Simulation summary

r²SCAN+U gives BaTa2V2O11 (space group R-3m) a bulk modulus of 95 GPa. rev-vdW-DF2 predicts that MnPS3 (space group C2/m) (remark: in its own antiferromagnetic order) has a net spin moment of 0.00 μB per atom. r²SCAN+rVV10 predicts that ZnBeSe2 (space group Pna21) has a formation energy per atom of -0.87 eV/atom. DFT-r2SCAN predicts that the 121Sb Mössbauer resonance in ScRh₂Sb (space group I4/mmm, no. 139) has an isomer shift (IS) at the Sb site relative to InSb of 2.72 mm/s, a Sb Mössbauer quadrupole coupling constant e²qQ of -1.31 mm/s, an electric field gradient V_zz at Sb of 3.00 ×10²¹ V/m² and a Sb quadrupolar asymmetry parameter η_Q of 0.00. DFT-HSE06 gives Ag₂FeSnSe₄(010) (space group Pmn2₁, no. 31) (top layer 2 Se, then 2 Ag, from the bulk band edges) a surface EA of 4.66 eV. DFT-r2SCAN gives CaPdPb (space group Pnma, no. 62) an electric field gradient V_zz at Ca of 0.58 ×10²¹ V/m², a Ca quadrupolar asymmetry parameter η_Q of 0.37, a modulus of the calcium nuclear quadrupole coupling e²Qq/h of 0.570 MHz, a highest zero-field quadrupole resonance frequency of the Ca nuclei of 0.120 MHz, an electric field gradient V_zz at Pd of 6.81 ×10²¹ V/m² and a Pd quadrupolar asymmetry parameter η_Q of 0.28. optB86b-vdW predicts that AuAlTe₂ (space group I4̄2d, no. 122) has a computed lowest direct band-gap energy E_dir of 0.208 eV. r²SCAN+rVV10 predicts that C₆H₁₂N₂O₆P₂Zn₂(001) (space group P2₁/c, no. 14) (top layer Zn, then O) has a displacement of surface zinc atoms away from the middle of the slab of -0.90 Å. In the lab, MgO (Fm-3m) shows a Debye temperature of 945 K (300 K, from elastic constants). In the lab, MgO (periclase, Fm-3m) shows a transverse speed of sound of 5.964 km/s (polycrystal, 307.6 K). In the lab, MgO (rock salt, Fm-3m) shows a longitudinal speed of sound of 9.708 km/s (298 K, Hill average of single-crystal elastic constants, ultrasonic pulse). DFT-r2SCAN gives MgO (space group R-3m) a B/G of 1.68, a speed of sound (longitudinal) of 9.08 km s⁻¹, a sound velocity v_T (shear mode) of 5.23 km s⁻¹, an average sound velocity of 5.81 km s⁻¹, a T_Debye of 820 K and a minimum lattice thermal conductivity κ_min of 2.4 W m-1 K-1. DFT-r2SCAN predicts that RuGa₂ (space group Fddd, no. 70) (300 K) has a Λ_median of heat-carrying phonons of 21 nm, a median phonon group velocity (heat-carrying modes) of 2.7 km s⁻¹ and a median lifetime of heat-carrying phonons of 6.6 ps. r²SCAN with spin–orbit coupling predicts that hole-type charge carriers in Te₂Se (space group R3m, no. 160) (remark: The undoped crystal's own electrons and holes change the coefficient by 10 μV/K or more up to 10¹⁹ per cm³ at 600 K and up to 10²⁰ at 900 K, and the second set's often at heavier doping and lower temperature too. Those values, of which some even have their sign reversed, hang on the gap, and on giving electrons and holes the same relaxation time. r2SCAN usually makes a gap too narrow. HSE06 gives these bands a gap of 0.41 eV) has a Seebeck coefficient (1e+18 cm⁻³ doping, 600 K) of 73 μV/K, a Seebeck coefficient (1e+19 cm⁻³ doping, 600 K) of 441 μV/K, a Seebeck coefficient (1e+20 cm⁻³ doping, 600 K) of 330 μV/K and a Seebeck coefficient (1e+21 cm⁻³ doping, 600 K) of 154 μV/K. MS-PBEl gives NbMoSe3Te (space group Pmn21) (remark: doubtful: it includes the strain energy of another functional's geometry) a formation energy per atom of -0.60 eV/atom.